Simulation summary

compound	symmetry	method	magnetic moment per formula unit [μB]
MgBe2Te3	Cc, #9	r²SCAN	0.00